Computed values

Q: What does r2SCAN give for Cs2AlP3O10 [P21/c, monoclinic]?
A: The S_vib at 50 K is 48 J/(mol K), the S_vib at 100 K is 112 J/(mol K), the S_vib at 200 K is 224 J/(mol K), the S_vib at 298 K is 318 J/(mol K), the S_vib at 600 K is 531 J/(mol K) and the S_vib at 1000 K is 717 J/(mol K).

Q: What does r2SCAN+rVV10 give for Cs2PdCl4 [P4/mmm]?
A: The S_vib at 50 K is 63.0 J/(mol K), the S_vib at 100 K is 135.8 J/(mol K), the S_vib at 200 K is 235.2 J/(mol K), the S_vib at 298 K is 299.6 J/(mol K), the S_vib at 600 K is 418.6 J/(mol K) and the S_vib at 1000 K is 507.5 J/(mol K).

Q: What does r2SCAN give for La2ScRhO6 [P21/c]?
A: The S_vib at 50 K is 15 J/(mol K), the S_vib at 100 K is 55 J/(mol K), the S_vib at 200 K is 141 J/(mol K), the S_vib at 298 K is 214 J/(mol K), the S_vib at 600 K is 368 J/(mol K) and the S_vib at 1000 K is 491 J/(mol K).

Q: What does r2SCAN+U give for MnScInF6 [P312]?
A: The S_vib at 50 K is 48.6 J/(mol K), the S_vib at 100 K is 109.8 J/(mol K), the S_vib at 200 K is 210.6 J/(mol K), the S_vib at 298 K is 284.4 J/(mol K), the S_vib at 600 K is 431.1 J/(mol K) and the S_vib at 1000 K is 542.7 J/(mol K).

Task: estimate the r2SCAN+U result for SrMoF5 [C2/c, monoclinic].
Answer: S_vib at 50 K 22.4 J/(mol K), S_vib at 100 K 66.5 J/(mol K), S_vib at 200 K 142.8 J/(mol K), S_vib at 298 K 200.2 J/(mol K), S_vib at 600 K 312.9 J/(mol K) and S_vib at 1000 K 399.7 J/(mol K)

Q: What does r2SCAN give for BaSiN2 [Cmce, orthorhombic]?
A: The S_vib at 50 K is 8.0 J/(mol K), the S_vib at 100 K is 24.4 J/(mol K), the S_vib at 200 K is 54.4 J/(mol K), the S_vib at 298 K is 79.2 J/(mol K), the S_vib at 600 K is 135.2 J/(mol K) and the S_vib at 1000 K is 182.4 J/(mol K).

Task: estimate the r2SCAN+rVV10 result for KPt2Se3 [R-3m, rhombohedral].
Answer: S_vib at 50 K 33.0 J/(mol K), S_vib at 100 K 86.4 J/(mol K), S_vib at 200 K 170.4 J/(mol K), S_vib at 298 K 225.6 J/(mol K), S_vib at 600 K 327.6 J/(mol K) and S_vib at 1000 K 403.2 J/(mol K)

Q: What does r2SCAN give for BaMo2O4(PO4)2 [P21/c]?
A: The S_vib at 50 K is 27 J/(mol K), the S_vib at 100 K is 87 J/(mol K), the S_vib at 200 K is 207 J/(mol K), the S_vib at 298 K is 309 J/(mol K), the S_vib at 600 K is 542 J/(mol K) and the S_vib at 1000 K is 740 J/(mol K).

Experimentally, ZnSe (α, F-43m) has a standard entropy of 68.1 J/(mol K) (298.15 K, Knudsen effusion).
Q: What does r2SCAN give for 4H-ZnSe [P63mc, hexagonal]?
A: The S_vib at 50 K is 9.6 J/(mol K), the S_vib at 100 K is 26.6 J/(mol K), the S_vib at 200 K is 54.2 J/(mol K), the S_vib at 298 K is 72.6 J/(mol K), the S_vib at 600 K is 106.4 J/(mol K) and the S_vib at 1000 K is 131.6 J/(mol K).

Q: What does r2SCAN give for ZnGa4As4S [R3m, rhombohedral]?
A: The S_vib at 50 K is 37 J/(mol K), the S_vib at 100 K is 108 J/(mol K), the S_vib at 200 K is 233 J/(mol K), the S_vib at 298 K is 321 J/(mol K), the S_vib at 600 K is 489 J/(mol K) and the S_vib at 1000 K is 614 J/(mol K).

Task: estimate the r2SCAN+rVV10 result for Tb7CoI12 [R-3, rhombohedral].
Answer: S_vib at 50 K 206 J/(mol K), S_vib at 100 K 456 J/(mol K), S_vib at 200 K 770 J/(mol K), S_vib at 298 K 964 J/(mol K), S_vib at 600 K 1308 J/(mol K) and S_vib at 1000 K 1562 J/(mol K)

Q: What does r2SCAN give for tetragonal scheelite BiVO4?
A: The S_vib at 50 K is 16.2 J/(mol K), the S_vib at 100 K is 45.6 J/(mol K), the S_vib at 200 K is 99.0 J/(mol K), the S_vib at 298 K is 141.0 J/(mol K), the S_vib at 600 K is 230.4 J/(mol K) and the S_vib at 1000 K is 303.6 J/(mol K).

Q: What does r2SCAN+rVV10 give for GeAsSe [C2/m]?
A: The S_vib at 50 K is 15.6 J/(mol K), the S_vib at 100 K is 40.5 J/(mol K), the S_vib at 200 K is 80.1 J/(mol K), the S_vib at 298 K is 107.4 J/(mol K), the S_vib at 600 K is 157.8 J/(mol K) and the S_vib at 1000 K is 195.6 J/(mol K).

Q: What does r2SCAN+U give for InCrVF6 [P312, trigonal]?
A: The S_vib at 50 K is 36.0 J/(mol K), the S_vib at 100 K is 86.4 J/(mol K), the S_vib at 200 K is 175.5 J/(mol K), the S_vib at 298 K is 246.6 J/(mol K), the S_vib at 600 K is 389.7 J/(mol K) and the S_vib at 1000 K is 501.3 J/(mol K).

Task: estimate the r2SCAN result for Tb3Mn3Ga2Si [P-62m, hexagonal].
Answer: S_vib at 50 K 36.0 J/(mol K), S_vib at 100 K 117.9 J/(mol K), S_vib at 200 K 245.7 J/(mol K), S_vib at 298 K 328.5 J/(mol K), S_vib at 600 K 482.4 J/(mol K) and S_vib at 1000 K 595.8 J/(mol K)

Q: What does r2SCAN give for Ti2VC2 [C2/m]?
A: The S_vib at 50 K is 1.5 J/(mol K), the S_vib at 100 K is 11.5 J/(mol K), the S_vib at 200 K is 43.5 J/(mol K), the S_vib at 298 K is 75.0 J/(mol K), the S_vib at 600 K is 147.5 J/(mol K) and the S_vib at 1000 K is 207.5 J/(mol K).

Task: estimate the r2SCAN+rVV10 result for MoO(P2O7) [C2/m, monoclinic].
Answer: S_vib at 50 K 11 J/(mol K), S_vib at 100 K 41 J/(mol K), S_vib at 200 K 110 J/(mol K), S_vib at 298 K 172 J/(mol K), S_vib at 600 K 316 J/(mol K) and S_vib at 1000 K 442 J/(mol K)

Task: estimate the r2SCAN result for Pt2Ga3 [P-3m1].
Answer: S_vib at 50 K 28.5 J/(mol K), S_vib at 100 K 78.5 J/(mol K), S_vib at 200 K 151.5 J/(mol K), S_vib at 298 K 198.0 J/(mol K), S_vib at 600 K 283.5 J/(mol K) and S_vib at 1000 K 347.0 J/(mol K)

Q: What does r2SCAN give for Mg3CdS4 [P-43m, cubic]?
A: The S_vib at 50 K is 23.2 J/(mol K), the S_vib at 100 K is 68.0 J/(mol K), the S_vib at 200 K is 156.0 J/(mol K), the S_vib at 298 K is 222.4 J/(mol K), the S_vib at 600 K is 353.6 J/(mol K) and the S_vib at 1000 K is 453.6 J/(mol K).

Task: estimate the r2SCAN result for LiSrN [P42/mmc, tetragonal].
Answer: S_vib at 50 K 5.4 J/(mol K), S_vib at 100 K 18.9 J/(mol K), S_vib at 200 K 47.1 J/(mol K), S_vib at 298 K 69.9 J/(mol K), S_vib at 600 K 117.0 J/(mol K) and S_vib at 1000 K 154.2 J/(mol K)

Q: What does r2SCAN give for Ba2MgGe2O7 [P-421m, tetragonal]?
A: The S_vib at 50 K is 26 J/(mol K), the S_vib at 100 K is 84 J/(mol K), the S_vib at 200 K is 188 J/(mol K), the S_vib at 298 K is 272 J/(mol K), the S_vib at 600 K is 452 J/(mol K) and the S_vib at 1000 K is 598 J/(mol K).

Task: estimate the r2SCAN+rVV10 result for BiIn2GaS6 [P21/m, monoclinic].
Answer: S_vib at 50 K 43 J/(mol K), S_vib at 100 K 114 J/(mol K), S_vib at 200 K 236 J/(mol K), S_vib at 298 K 323 J/(mol K), S_vib at 600 K 490 J/(mol K) and S_vib at 1000 K 615 J/(mol K)

Q: What does r2SCAN give for AgBiZnO4 [Imma, orthorhombic]?
A: The S_vib at 50 K is 23.8 J/(mol K), the S_vib at 100 K is 63.0 J/(mol K), the S_vib at 200 K is 132.3 J/(mol K), the S_vib at 298 K is 186.9 J/(mol K), the S_vib at 600 K is 297.5 J/(mol K) and the S_vib at 1000 K is 384.3 J/(mol K).

Task: estimate the r2SCAN result for Ruddlesden–Popper Nd2Ti2O5S2.
Answer: S_vib at 50 K 15 J/(mol K), S_vib at 100 K 60 J/(mol K), S_vib at 200 K 161 J/(mol K), S_vib at 298 K 243 J/(mol K), S_vib at 600 K 415 J/(mol K) and S_vib at 1000 K 550 J/(mol K)

Task: estimate the r2SCAN result for MgCr2Se4 [Fd-3m, cubic].
Answer: S_vib at 50 K 18.2 J/(mol K), S_vib at 100 K 65.8 J/(mol K), S_vib at 200 K 153.3 J/(mol K), S_vib at 298 K 215.6 J/(mol K), S_vib at 600 K 332.5 J/(mol K) and S_vib at 1000 K 420.7 J/(mol K)

Task: estimate the r2SCAN result for MgCdSi2P4 [I-4, tetragonal].
Answer: S_vib at 50 K 16.8 J/(mol K), S_vib at 100 K 54.4 J/(mol K), S_vib at 200 K 130.4 J/(mol K), S_vib at 298 K 192.0 J/(mol K), S_vib at 600 K 318.4 J/(mol K) and S_vib at 1000 K 417.6 J/(mol K)

In experiments on MgV2O6 (C2/m), the standard entropy is 161 J/(mol K) (298 K).
Q: What does r2SCAN give for MgV2O6 [Amm2, orthorhombic]?
A: The S_vib at 50 K is 17.1 J/(mol K), the S_vib at 100 K is 47.7 J/(mol K), the S_vib at 200 K is 111.6 J/(mol K), the S_vib at 298 K is 167.4 J/(mol K), the S_vib at 600 K is 295.2 J/(mol K) and the S_vib at 1000 K is 402.3 J/(mol K).

Task: estimate the r2SCAN+rVV10 result for Cs2Ni3Se4 [Fmmm, orthorhombic].
Answer: S_vib at 50 K 55.8 J/(mol K), S_vib at 100 K 138.6 J/(mol K), S_vib at 200 K 262.8 J/(mol K), S_vib at 298 K 345.6 J/(mol K), S_vib at 600 K 497.7 J/(mol K) and S_vib at 1000 K 612.0 J/(mol K)

Task: estimate the r2SCAN result for TbCuS2 [P21/c].
Answer: S_vib at 50 K 15.2 J/(mol K), S_vib at 100 K 45.2 J/(mol K), S_vib at 200 K 96.4 J/(mol K), S_vib at 298 K 132.0 J/(mol K), S_vib at 600 K 198.8 J/(mol K) and S_vib at 1000 K 249.2 J/(mol K)

Task: estimate the r2SCAN+rVV10 result for Cd8Te7Se [F-43m, cubic].
Answer: S_vib at 50 K 168 J/(mol K), S_vib at 100 K 355 J/(mol K), S_vib at 200 K 602 J/(mol K), S_vib at 298 K 755 J/(mol K), S_vib at 600 K 1030 J/(mol K) and S_vib at 1000 K 1234 J/(mol K)

As measured, Ca(OH)2 (CdI2 type, P-3m1) has a standard entropy of 19.93 cal/(mol K) (298 K).
Task: estimate the r2SCAN result for Ca(OH)2 [P21/c].
Answer: S_vib at 50 K 3.0 J/(mol K), S_vib at 100 K 15.5 J/(mol K), S_vib at 200 K 47.5 J/(mol K), S_vib at 298 K 75.0 J/(mol K), S_vib at 600 K 137.0 J/(mol K) and S_vib at 1000 K 189.0 J/(mol K)

Q: What does r2SCAN+rVV10 give for PdSeO3 [C2/m, monoclinic]?
A: The S_vib at 50 K is 13.0 J/(mol K), the S_vib at 100 K is 35.0 J/(mol K), the S_vib at 200 K is 76.5 J/(mol K), the S_vib at 298 K is 111.0 J/(mol K), the S_vib at 600 K is 184.5 J/(mol K) and the S_vib at 1000 K is 245.0 J/(mol K).